Simulation summary

[r²SCAN+rVV10 with HSE06 band edges] Y2ZnSe4 in Fd-3m, Y vacancy, growth conditions most conducive to defect formation (remark: further charges may be stable): formation energy with Fermi level in mid gap = 2.92 eV
[r²SCAN with HSE06 band edges] HZO (HfZrO4) in P-4m2, Hf self-interstitial, growth conditions most conducive to defect formation (remark: further charges may be stable): formation energy with Fermi level in mid gap = 0.02 eV
[r²SCAN with HSE06 band edges] spinel Y2MgS4, S self-interstitial, growth conditions most conducive to defect formation: formation energy with Fermi level in mid gap = 1.18 eV
[r²SCAN+rVV10 with HSE06 band edges] Cu2InGaTe2Se2 in C2, H interstitial, growth conditions most conducive to defect formation: formation energy with Fermi level in mid gap = 1.75 eV
[r²SCAN with HSE06 band edges] Zn2Si2As3P in C2, substitutional O impurity at the As site, Wyckoff position 2a at (0, 0.27, 0), chemical potentials most favourable to the defect: formation energy with Fermi level in mid gap = 2.27 eV
[r²SCAN+rVV10 with HSE06 band edges] Ba3In2P4 in C2/c, substitutional Mg impurity at the In site, growth conditions most conducive to defect formation: formation energy with Fermi level in mid gap = 0.13 eV
[r²SCAN with HSE06 band edges] Rb2Li14Pb3O14 in Immm, substitutional N impurity at the O site, Wyckoff 8l, (x, y, z) = (0, 0.19, 0.37), allowed chemical potentials minimizing the defect's ΔH_f (remark: further charges may be stable): formation energy with Fermi level in mid gap = 4.66 eV
[r²SCAN+rVV10 with HSE06 band edges] Hg3CdS4 in Pmn21, Hg vacancy, site 2a at 0 0.17 0, in the growth that favours it most (remark: further charges may be stable): formation energy with Fermi level in mid gap = 1.51 eV
[r²SCAN+rVV10 with HSE06 band edges] Ba2ZnBi2 in Ibam, interstitial H, in the growth that favours it most (remark: further charges may be stable): formation energy with Fermi level in mid gap = 1.13 eV
[r²SCAN with HSE06 band edges] CdZn3O4 in Pmn2_1, substitutional In impurity at the Cd site, growth conditions most conducive to defect formation (remark: further charges may be stable): formation energy with Fermi level in mid gap = -0.93 eV
[r²SCAN with HSE06 band edges] Mg2Ge3O8 in C2/m, substitutional N impurity at the O site, 4i site at (0.1, 0, 0.37), under the growth conditions most favorable for the defect (remark: further charges may be stable): formation energy with Fermi level in mid gap = 2.80 eV
[r²SCAN with HSE06 band edges] tetragonal PTO, substitutional F impurity at the O site, 1b lattice site, (x, y, z) = (0.5, 0.5, 0.84), growth limit where this defect forms most easily (remark: further charges may be stable): formation energy with Fermi level in mid gap = 0.04 eV
[r²SCAN with HSE06 band edges] MgSn2O5 in Cmcm, Mg-on-Sn antisite defect, growth conditions most conducive to defect formation (remark: further charges may be stable): formation energy with Fermi level in mid gap = 2.69 eV
[r²SCAN+rVV10 with HSE06 band edges] CdInPSe in R3m, substitutional Mg impurity at the In site, growth conditions most conducive to defect formation: formation energy with Fermi level in mid gap = 0.97 eV
[r²SCAN+rVV10 with HSE06 band edges] Ag2Ga2TeSe3 in C2, Te-on-Se antisite defect, Wyckoff position 4c at (0.25, 0.23, 0.29), growth conditions giving the defect its lowest formation energy: formation energy with Fermi level in mid gap = 0.05 eV
[r²SCAN with HSE06 band edges] Tb3ONSe2 in C2/m, Mg on Tb's site, site 4i at 0.19 0 0.68, in the growth that favours it most (remark: further charges may be stable): formation energy with Fermi level in mid gap = 1.18 eV
[r²SCAN with HSE06 band edges] Cu2ZnSnS4 in I-42m, Li on Zn's site, in the growth that favours it most (remark: further charges may be stable): formation energy with Fermi level in mid gap = 0.26 eV
[r²SCAN+rVV10 with HSE06 band edges] scandium(III) telluride (Sc2Te3) in Fddd, substitutional O impurity at the Te site, 16e site at (0.38, 0.12, 0.12), most favorable growth conditions for the defect: formation energy with Fermi level in mid gap = 1.28 eV
[r²SCAN with HSE06 band edges] Zn3P2S8 in P-4n2, N on S's site, site 8i at 0.02 0.75 0.86, in the growth that favours it most (remark: further charges may be stable): formation energy with Fermi level in mid gap = 1.77 eV
[r²SCAN with HSE06 band edges] Cd4BeS5 in I-4, In on Cd's site, in the growth that favours it most (remark: further charges may be stable): formation energy with Fermi level in mid gap = -0.44 eV
[r²SCAN+rVV10 with HSE06 band edges] Ba5Se4S in Immm, substitutional Br impurity at the Se site, Wyckoff site 4j, x = 0.5, y = 0, z = 0.3, optimal growth conditions for forming the defect: formation energy with Fermi level in mid gap = -1.23 eV
[r²SCAN with HSE06 band edges] Ag2HgSiS4 in I-42m, Ag vacancy, growth conditions most conducive to defect formation: formation energy with Fermi level in mid gap = 0.20 eV
[r²SCAN+rVV10 with HSE06 band edges] B1 barium selenide, Ba vacancy, growth conditions most conducive to defect formation: formation energy with Fermi level in mid gap = 1.51 eV
[r²SCAN with HSE06 band edges] InGa3N4 in Cm, C on N's site, site 2a at 0.69 0 0.69, in equilibrium with the phases into which the crystal would decompose (remark: further charges may be stable): formation energy with Fermi level in mid gap = 2.91 eV
[r²SCAN+rVV10 with HSE06 band edges] AgVO3·H2O in Pnma, substitutional F impurity at the O site, Wyckoff position 4c at (0.45, 0.25, 0.84), growth conditions giving the defect its lowest formation energy (remark: further charges may be stable): formation energy with Fermi level in mid gap = 0.41 eV
[r²SCAN+rVV10 with HSE06 band edges] Ag2In2Se3S in C2, H interstitial, growth conditions most conducive to defect formation: formation energy with Fermi level in mid gap = 1.09 eV
[r²SCAN with HSE06 band edges] orthorhombic scandium molybdate, substitutional N impurity at the O site, 8d site (0.03, 0.32, 0.42), growth conditions most favorable to the defect: formation energy with Fermi level in mid gap = 3.52 eV
[r²SCAN+rVV10 with HSE06 band edges] tin(II) telluride (SnTe) in Pnma, substitutional N impurity at the Te site, growth conditions most conducive to defect formation: formation energy with Fermi level in mid gap = 2.27 eV
[r²SCAN with HSE06 band edges] yavapaiite-type BaGe(PO4)2, H interstitial, growth conditions most conducive to defect formation: formation energy with Fermi level in mid gap = 1.26 eV
[r²SCAN+rVV10 with HSE06 band edges] Cs3Tb2DyS6 in C2/m, substitutional Zr impurity at the Dy site, growth conditions most conducive to defect formation (remark: further charges may be stable): formation energy with Fermi level in mid gap = -0.52 eV
[r²SCAN+rVV10 with HSE06 band edges] RhGeTe3 in R-3, substitutional I impurity at the Te site, growth conditions most conducive to defect formation: formation energy with Fermi level in mid gap = 1.70 eV
[r²SCAN+rVV10 with HSE06 band edges] GaAlTe3 in Cc, Te-on-Ga antisite defect, growth conditions most conducive to defect formation: formation energy with Fermi level in mid gap = 1.27 eV